Calculated properties

Formula  Space group  Method  Result
InAl3As4  P-43m  r2SCAN+rVV10  density 4.30 g/cm3; energy relative to competing phases 10 meV per atom; cohesive energy per atom 3.80 eV/atom
CaHf(BO3)2  No. 176  r2SCAN  density 4.90 g/cm3; energy relative to competing phases 17 meV per atom; cohesive energy per atom 6.97 eV/atom
AgO2  No. 205  PBE  density 5.95 g/cm3; energy relative to competing phases 118 meV per atom; cohesive energy per atom 2.87 eV/atom; total DOS at the Fermi energy 0.54 per eV per atom
NaPbLaF6  No. 143  r2SCAN+rVV10  density 6.28 g/cm3; energy relative to competing phases -4 meV per atom
FeRuO4  No. 13  r2SCAN  density 6.00 g/cm3; energy relative to competing phases -36 meV per atom; cohesive energy per atom 5.06 eV/atom; total DOS at the Fermi energy 0.02 per eV per atom
TiSn6F16  No. 15  r2SCAN+rVV10  density 4.81 g/cm3; energy relative to competing phases -14 meV per atom; cohesive energy per atom 4.47 eV/atom
Ba4Sb6Te9S4  No. 12  r2SCAN  density 5.06 g/cm3; cohesive energy per atom 3.28 eV/atom
GaAl3O6  R3  r2SCAN+rVV10  density 4.69 g/cm3; energy relative to competing phases 7 meV per atom; cohesive energy per atom 6.19 eV/atom
FrCuF3  No. 15  r2SCAN  density 6.01 g/cm3; energy relative to competing phases 5 meV per atom
KMgN  No. 64  r2SCAN  density 2.15 g/cm3; cohesive energy per atom 2.74 eV/atom
ScMoN3  Pnma  r2SCAN  density 5.62 g/cm3; cohesive energy per atom 5.72 eV/atom; total DOS at the Fermi energy 0.03 per eV per atom
MnPtBe2  No. 225  r2SCAN  density 10.08 g/cm3; cohesive energy per atom 4.70 eV/atom; total DOS at the Fermi energy 0.27 per eV per atom
Mg6HfAlB4  No. 187  r2SCAN  density 3.53 g/cm3; energy relative to competing phases 48 meV per atom; cohesive energy per atom 4.02 eV/atom; total DOS at the Fermi energy 0.28 per eV per atom
FeNiSi2  P21  r2SCAN  density 6.59 g/cm3; cohesive energy per atom 5.05 eV/atom; total DOS at the Fermi energy 0.10 per eV per atom
ZnIn2PbO6  No. 187  PBE  density 7.233 g/cm3; average nearest-neighbor distance ⟨dNN⟩ 2.097 Å; length of lattice vector a 3.657 Å; unit cell dimension c 11.86 Å; average distance from the Pb site to its 5 nearest neighbors 2.115 Å
Sc2GaN3  P-3m1  PBEsol  density 5.267 g/cm3; average nearest-neighbor distance ⟨dNN⟩ 2.185 Å; length of lattice vector a 3.128 Å; unit cell dimension c 7.503 Å; average distance from the Ga site to its 6 nearest neighbors 2.157 Å